{"compound": "AgNi₇", "space_group": "Fm3̄m", "method": "r2SCAN", "unit-cell volume (32 atoms) [Å³]": 363.9}
{"compound": "Hg₃CdSTe₃", "space_group": "Amm2", "method": "OFR2", "unit-cell volume [Å³]": 514.8, "number of formula units Z": 2, "volume per atom [Å³]": 32.18}
{"compound": "α-Sn", "space_group": "Fd-3m", "method": "PBE", "unit-cell volume [Å³]": 298.2, "number of atoms in the cell": 8, "volume per atom [Å³]": 37.28}
{"compound": "CoCu3Al3", "space_group": "R3m", "method": "EAM (force field)", "remark": "doubtful: it relaxed to a cell whose proportions differ from the given one's by over 8%", "unit-cell volume (hexagonal axes) [Å³]": 291.1, "number of atoms in the cell": 21}
{"compound": "TbMnO3", "space_group": "Pnma", "method": "revTPSS", "unit-cell volume (20 atoms) [Å³]": 226.2}
{"compound": "SnAg₂GeBr₆", "space_group": "R3", "method": "HSE06", "unit-cell volume (hexagonal axes) [Å³]": 1011, "number of formula units Z": 3}
{"compound": "GaInAg₄O₈", "space_group": "I4̄", "method": "SG4", "unit-cell volume [Å³]": 322.3, "number of formula units Z": 2}
{"compound": "Hf₂YKO₆", "space_group": "Amm2", "method": "MACE-MPA-0+D3(BJ) (machine-learned potential)", "unit-cell volume [Å³]": 275.7, "number of atoms in the cell": 20, "volume per atom [Å³]": 13.79}
{"compound": "SnY₄SiS₂", "space_group": "I4̄m2", "method": "r2SCAN", "unit-cell volume (16 atoms) [Å³]": 394.5, "volume per atom [Å³]": 24.65}
{"compound": "Ru₄VSi₃", "space_group": "P4/mmm", "method": "r2SCAN", "unit-cell volume (Z = 1) [Å³]": 100.6, "volume per atom [Å³]": 12.57}
{"compound": "AlNiPdTi", "space_group": "P6̄m2", "method": "PET-OMat-S (machine-learned potential)", "unit-cell volume (8 atoms) [Å³]": 117.9}
{"compound": "In₆N₅As", "space_group": "P31m", "method": "PET-OMAD-S (machine-learned potential)", "unit-cell volume (Z = 1) [Å³]": 206.0}
{"compound": "HfSnS4", "space_group": "C2/m", "method": "BEEF-vdW", "unit-cell volume (12 atoms) [Å³]": 301.1}
{"compound": "Sb4TeSe5", "space_group": "Pmn21", "method": "r2SCAN+rVV10", "unit-cell volume (20 atoms) [Å³]": 575.2}
{"compound": "Na₂S (sodium sulfide)", "space_group": "P6₃/mmc", "method": "CHGNet 0.3.0 (machine-learned potential)", "unit-cell volume [Å³]": 122.8, "number of formula units Z": 2}
{"compound": "TaTe₂O₆Cl", "space_group": "P1̄", "method": "r2SCAN+rVV10", "unit-cell volume (10 atoms) [Å³]": 167.3}
{"compound": "V₆CN₂", "space_group": "P312", "method": "PBEsol", "unit-cell volume [Å³]": 93.52, "number of formula units Z": 1}
{"compound": "Sr2NCl", "space_group": "R-3m", "method": "PET-OMAD-S (machine-learned potential)", "unit-cell volume (hexagonal axes) [Å³]": 268.1, "number of formula units Z": 3}
{"compound": "PtCu6Pb", "space_group": "P-6m2", "method": "PBEsol", "unit-cell volume (Z = 1) [Å³]": 107.3}
{"compound": "CdPb₄Te₅", "space_group": "I4/mmm", "method": "PBEsol", "unit-cell volume [Å³]": 644.3, "number of atoms in the cell": 20}
{"compound": "AlMg₂GeP", "space_group": "P2₁/m", "method": "r2SCAN", "unit-cell volume [Å³]": 198.7, "number of atoms in the cell": 10, "volume per atom [Å³]": 19.87}
{"compound": "perovskite yttrium orthoferrite", "method": "optB86b-vdW", "unit-cell volume (20 atoms) [Å³]": 222.0, "volume per atom [Å³]": 11.10}
{"compound": "Zr₂Hf₂S₇Te", "space_group": "Cm", "method": "r2SCAN+D3(BJ)", "unit-cell volume [Å³]": 569.9, "number of formula units Z": 2}
{"compound": "MgSrTe₂", "space_group": "R3̄m", "method": "MACE-MPA-0 (machine-learned potential)", "unit-cell volume (hexagonal axes, 12 atoms) [Å³]": 380.5, "volume per atom [Å³]": 31.70}